Calculated properties

CsAuO₂H₂ (P1) by r2SCAN => unit cell volume 118.7 Å³, number of atoms in the cell 6
Sn₄Ag₂Pd (C2/m) by optB88-vdW => unit cell volume 330.8 Å³, number of formula units Z 2, volume per atom 23.63 Å³
USb₂O₆ (C2/m) by PET-OMat-S+D3(BJ) (machine-learned potential) => unit cell volume 266.3 Å³, number of formula units Z 2
WRb₂O₂F₄ (Cm) by r2SCAN => unit cell volume (18 atoms) 301.0 Å³
MoCs₃O₄ (P2₁/m) by r²SCAN+U => unit cell volume (Z = 2) 395.4 Å³
MoTlF₆ (C2/m) by r²SCAN+U => unit cell volume (Z = 2) 265.8 Å³
Cu2Sb-type AlMnGe (P4/nmm) by HSE12 (remark: doubtful) => unit cell volume 101.3 Å³, number of formula units Z 2
HfSc₂PbO₆ (R3) by HISS => unit cell volume (hexagonal axes) 387.0 Å³, number of atoms in the cell 30
U₄K₃O₁₂ (R3̄m) by r²SCAN+U => unit cell volume (hexagonal axes, 57 atoms) 1114 Å³, volume per atom 19.54 Å³
Mo₅W₂ (R3̄m) by PET-MAD-S 1.6 (machine-learned potential) => unit cell volume (hexagonal axes) 333.4 Å³, number of formula units Z 3, volume per atom 15.87 Å³
TaSbO₅ (I4mm) by PBE => unit cell volume (14 atoms) 267.2 Å³
ThCr2Si2-type Rh₂SrAs₂ by SevenNet-0 (machine-learned potential) => unit cell volume (10 atoms) 207.6 Å³
AlB2-type HfB2 (P6/mmm) by PBEsol => unit cell volume 29.20 Å³, number of atoms in the cell 3
In₃Se (Imm2) by PBEsol (remark: doubtful: it relaxed to a cell whose proportions differ from the given one's by over 8%) => unit cell volume (Z = 2) 207.5 Å³
AgHg2GaO4 (P2/m) by r2SCAN => unit cell volume 119.9 Å³, number of atoms in the cell 8
Ba₇Cs₃N (P4/mbm) by PBEsol => unit cell volume 1365 Å³, number of formula units Z 2, volume per atom 62.05 Å³